DFT results

bixbyite indium oxide in Ia-3 by SevenNet-0 (machine-learned potential) -> volume of the unit cell (Z = 16) 1092 Å³
Pd2V in C2/m by GGA-PBEsol (remark: doubtful: it relaxed to a cell whose proportions differ from the given one's by over 8%) -> volume of the conventional unit cell (Z = 2) 83.09 Å³, volume per atom 13.85 Å³
Cu2HfSc in I4/mmm by PET-OMat-S (machine-learned potential) -> cell volume (Z = 2) 136.1 Å³, volume per atom 17.01 Å³
brownmillerite barium indate by HSE -> unit-cell volume 610.4 Å³, number of formula units Z 4
GaInP2 in P3m1 by GFN1-xTB (tight binding) -> unit cell volume 96.47 Å³, number of atoms in the cell 4
Ca2AlNbS6 in R3 by GGA-PBE -> volume of the conventional unit cell (hexagonal axes) 713.4 Å³, number of formula units Z 3, volume per atom 23.78 Å³
lithium molybdate in R-3 by RPBE -> cell volume (hexagonal axes, Z = 18) 1865 Å³
AuBaSeF in P4/nmm by r²SCAN -> conventional cell volume (Z = 2) 176.7 Å³
ErRbK2I6 in R3 by SevenNet-l3i5 (machine-learned potential) -> volume of the unit cell (hexagonal axes) 1555 Å³, number of formula units Z 3, volume per atom 51.83 Å³
half-Heusler CoHfSb by OFR2 -> unit-cell volume (12 atoms) 216.0 Å³, volume per atom 18.00 Å³
AlGaNAs in R3m by HSE -> unit-cell volume (hexagonal axes, 24 atoms) 392.0 Å³, volume per atom 16.33 Å³
In3IrY4 in P4/mmm by r²SCAN -> volume of the conventional unit cell 199.2 Å³, number of formula units Z 1, volume per atom 24.90 Å³
AuIrV6 in Pm-3 by r²SCAN -> conventional cell volume (8 atoms) 110.2 Å³
PtIr3Rh4Mn4Si4 in P-43m by MACE-MPA-0 (machine-learned potential) -> unit cell volume (Z = 1) 217.8 Å³, volume per atom 13.61 Å³
CoLaO2 in R-3m by r2SCAN+U -> unit cell volume (hexagonal axes) 219.2 Å³, number of atoms in the cell 12, volume per atom 18.27 Å³
dititanium nitride in P-3m1 by MACE-MPA-0 (machine-learned potential) -> unit cell volume 37.23 Å³, number of formula units Z 1, volume per atom 12.41 Å³
Sc3In4GaBAl3N12 in P3 by r2SCAN+D3(BJ)-ATM -> cell volume (24 atoms) 300.0 Å³
AlB5N6 in R3 by GGA-PBEsol -> unit-cell volume (hexagonal axes) 236.9 Å³, number of atoms in the cell 36
InRbBr2F2 in P4/mmm by r²SCAN -> unit cell volume 158.3 Å³, number of formula units Z 1
GaAuBaSe3 in P4/nmm by r²SCAN -> unit cell volume 336.7 Å³, number of formula units Z 2, volume per atom 28.06 Å³
LiKO2 in P6_3/mmc by r²SCAN -> unit cell volume 101.9 Å³, number of formula units Z 2, volume per atom 12.74 Å³
HgMg3O4 in P-43m by SevenNet-0 (machine-learned potential) -> unit cell volume 110.3 Å³, number of formula units Z 1, volume per atom 13.79 Å³
AuCaAs in P-6m2 by r²SCAN -> volume of the unit cell (3 atoms) 68.32 Å³
Al2Cd2O5 in R3m by HSE -> unit-cell volume (hexagonal axes, 27 atoms) 315.5 Å³